Crystal	Symmetry	Functional	Remark	Result
Y4Hf3ZrSb4	C2/m	PBEsol	-	cell volume 580.5 Å³; number of atoms in the cell 24; volume per atom 24.19 Å³
Cd2ZnTeSe2	P3m1, No. 156	r2SCAN+rVV10	-	cell volume 169.7 Å³; number of atoms in the cell 6
As2S3	Cmc2_1, No. 36	r2SCAN+rVV10	-	cell volume (Z = 4) 501.0 Å³
Rb5AgTe3	P-62m, No. 189	PET-OMAD-S (machine-learned potential)	-	cell volume (Z = 1) 424.8 Å³
Ti3Ta2NbMn3Ru3	Cmm2, No. 35	HSE06	-	cell volume (24 atoms) 342.0 Å³; volume per atom 14.25 Å³
Ag2AlInO4	C2/m, No. 12	PBEsol	doubtful: it relaxed to a cell whose proportions differ from the given one's by over 8%	cell volume 204.0 Å³; number of atoms in the cell 16
B4Al2P5As	Pmm2, No. 25	PET-MAD-S 1.6 (machine-learned potential)	-	cell volume (12 atoms) 174.9 Å³
CdZrO3	R-3, No. 148	PET-OMAD-S (machine-learned potential)	-	cell volume (hexagonal axes, Z = 6) 393.9 Å³
Cr3Co4Sn2	P-3m1, No. 164	PBEsol	not the ground state	cell volume (Z = 1) 114.5 Å³
In2Bi2Se5	P-3m1, No. 164	rVV10	-	cell volume 255.6 Å³; number of atoms in the cell 9; volume per atom 28.40 Å³
Sn5Si11	Pm, No. 6	PBE	-	cell volume 395.1 Å³; number of formula units Z 1; volume per atom 24.69 Å³
GaAlSb2	P-4m2, No. 115	PBEsol	-	cell volume (4 atoms) 118.7 Å³
Ni4B3	Pnma	r2SCAN	-	cell volume (Z = 4) 229.9 Å³
Na3LaN	P4/nmm	r2SCAN	-	cell volume (20 atoms) 592.4 Å³
CdMgSSe	P3m1	LDA	-	cell volume (12 atoms) 301.3 Å³; volume per atom 25.11 Å³
W3MoS8	P-6m2, No. 187	PBE+D3(BJ)	-	cell volume (12 atoms) 208.5 Å³; volume per atom 17.38 Å³